DFT results

Compound	Symmetry	Theory	Remark	net magnetization [Bohr magnetons per atom]
Ba2MnTeO6	Fm-3m	r2SCAN+U+rVV10	-	0.00
BaCuScTe3	Cmcm	r2SCAN+rVV10	-	0.00
Li2ReAl2	R-3m	DFT-PBE	-	0.00
K2Ge2O3	R-3m	r2SCAN+rVV10	-	0.00
Rh2PtAl4	P4/mmm	DFT-PBE	-	0.00
CsBaCl3	P4/mbm	r2SCAN+rVV10	-	0.00
K2SiSe3	C2/m	DFT-r2SCAN	-	0.00
Mg3Mn4O8	R-3m	r2SCAN+U	-	0.00
TlCl	P-3m1	HSE06+D3	-	0.00
Ba2SbI	I41/amd	r2SCAN+rVV10	-	0.00
Cs2AgCl4	P2_1/m	DFT-HSE06	-	0.00
BaCr2O4	Fd-3m	r2SCAN+U	-	0.86
Ag3NbS4	I-42m	vdW-DF-cx	-	0.00
Ca3Ho4O9	C2/m	DFT-r2SCAN	4f moments left out	0.00
half-Heusler MgAuSn	-	DFT-PBEsol	-	0.00
NaCaSbF6	P3	DFT-r2SCAN	-	0.00
Cs4PtH4	I4/mmm	DFT-r2SCAN	-	0.00
LiCaMg	Imma	DFT-PBEsol	-	0.00
RbEuCu2Se4	P4mm	DFT-r2SCAN	the magnetic order is undecided	0.83
Rb2HfSe3	Cmcm	r2SCAN+rVV10	-	0.00
Cs3AlGe2O7	C2/c	r2SCAN+rVV10	-	0.00
Nb3Ni7B2	R-3m	DFT-r2SCAN	-	0.00
CdFe2SiO6	P-1	DFT-PBE	-	0.00
CdBeTe2	I-42d	vdW-DF3-opt2	-	0.00
NaCaMnF6	P2_1	r2SCAN+U+rVV10	the magnetic order is undecided	0.00
NaSc(SO4)2	C2/m	r2SCAN+rVV10	-	0.00
K3NiSiO5	C2/m	DFT-r2SCAN	the magnetic order is undecided	0.10
TlScTe2	P6_3/mmc	r2SCAN+rVV10	-	0.00
Eu2AlS3Br	P2_1	r2SCAN+rVV10	-	2.00
Cs3CrCl6	P2_1/c	DFT-PBE	-	0.00
LaYBiO2	C2/m	r2SCAN+rVV10	-	0.00
Ba3Bi2O6	R-3	DFT-PBE	-	0.00